r2SCAN+U predicts that Ca8Fe5Al3O20 (P1, No. 1) has a unit cell volume of 427.0 Å³, a number of formula units Z of 1 and a volume per atom of 11.86 Å³.
PBE0 gives SrBi2F8 (R-3m, No. 166) a unit cell volume (hexagonal axes, Z = 3) of 460.3 Å³ and a volume per atom of 13.95 Å³.
r2SCAN gives Li2PdBi (F-43m, No. 216) a unit cell volume of 277.1 Å³ and a number of formula units Z of 4.
HSE06 predicts that Ag2HgPbS2TeSe (P1, No. 1) has a unit cell volume of 227.9 Å³, a number of atoms in the cell of 8 and a volume per atom of 28.49 Å³.
r2SCAN gives Ti2Si3Se (Cmcm) a unit cell volume of 390.0 Å³, a number of formula units Z of 4 and a volume per atom of 16.25 Å³.
r2SCAN+U gives NiAl5O9 (Cc, No. 9) a unit cell volume of 516.6 Å³ and a number of atoms in the cell of 60.
r2SCAN gives LuTi2Ga4 (I4/mmm, No. 139) a unit cell volume (Z = 2) of 240.0 Å³ and a volume per atom of 17.15 Å³.
r2SCAN gives Ta2Co3Ru (P63/mmc, No. 194) a unit cell volume of 160.0 Å³, a number of formula units Z of 2 and a volume per atom of 13.33 Å³.
r2SCAN+U predicts that BaSr3Mn4O12 (P-6m2, No. 187) has a unit cell volume (20 atoms) of 239.2 Å³ and a volume per atom of 11.96 Å³.
r2SCAN gives cubic LaAlO3 (Pm-3m) a unit cell volume (Z = 1) of 54.30 Å³ and a volume per atom of 10.86 Å³.
r2SCAN+rVV10 gives Mg3AgSb3 (P3m1, No. 156) a unit cell volume of 177.6 Å³, a number of atoms in the cell of 7 and a volume per atom of 25.37 Å³.
AM05 predicts that Ag2CuIn (I-4m2, No. 119) has a unit cell volume (8 atoms) of 131.3 Å³.
r2SCAN predicts that Cu5In4 (I4/mmm) has a unit cell volume of 299.6 Å³, a number of atoms in the cell of 18 and a volume per atom of 16.65 Å³.
r2SCAN+rVV10 gives CsSnBSe3 (Cc) a unit cell volume of 708.7 Å³ and a number of formula units Z of 4.
HSEsol gives Cs2SiP2 (Ibam, No. 72) a unit cell volume of 641.2 Å³ and a number of atoms in the cell of 20.
PBE predicts that BaCrHO2 (Cmcm) has a unit cell volume of 515.6 Å³ and a number of atoms in the cell of 40.
r2SCAN gives MgCu2HfSe4 (I-4, No. 82) a unit cell volume of 380.4 Å³ and a number of formula units Z of 2.
r2SCAN gives Pt3CuGe6 (R-3m, No. 166) a unit cell volume (hexagonal axes, Z = 3) of 526.2 Å³ and a volume per atom of 17.54 Å³.
PET-OMat-S (machine-learned potential) gives Nb3Ir3SnGeSi2 (Pm, No. 6) a unit cell volume (Z = 1) of 176.0 Å³.
r2SCAN gives Hg7Se6Te (R3m, No. 160) a unit cell volume (hexagonal axes, 42 atoms) of 1276 Å³.
r2SCAN gives Hf3N4 (Pnma) a unit cell volume of 338.8 Å³, a number of formula units Z of 4 and a volume per atom of 12.10 Å³.
r2SCAN predicts that AgAuI2 (C2, No. 5) has a unit cell volume of 272.6 Å³, a number of atoms in the cell of 8 and a volume per atom of 34.07 Å³.
r2SCAN gives Na2ZnGeS4 (I-4, No. 82) a unit cell volume of 363.8 Å³ and a number of atoms in the cell of 16.
PBE gives wurtzite CdO a unit cell volume (Z = 2) of 68.35 Å³.
r2SCAN predicts that NdAg2Zn3 (P6/mmm, No. 191) has a unit cell volume of 111.5 Å³ and a number of atoms in the cell of 6.
PBEsol predicts that Ta2ZrMoP4 (Pmm2, No. 25) has a unit cell volume (8 atoms) of 125.9 Å³ and a volume per atom of 15.73 Å³.
r2SCAN predicts that BiFeO3 (C2/m, No. 12) (remark: not the ground state; doubtful) has a unit cell volume (Z = 12) of 745.3 Å³.
LDA gives Sc3Zn2Ga (P-3m1, No. 164) a unit cell volume of 103.1 Å³ and a number of formula units Z of 1.
r2SCAN predicts that K2ScInO4 (P2/m) has a unit cell volume (Z = 1) of 112.7 Å³ and a volume per atom of 14.09 Å³.
r2SCAN gives Sc2Zn2Al (Cmmm) a unit cell volume (Z = 2) of 179.6 Å³.
r2SCAN predicts that LaTiNbGe2 (I-4m2) has a unit cell volume (10 atoms) of 207.7 Å³.
r2SCAN gives ThHf2Co9 (R-3m, No. 166) a unit cell volume (hexagonal axes) of 497.2 Å³, a number of atoms in the cell of 36 and a volume per atom of 13.81 Å³.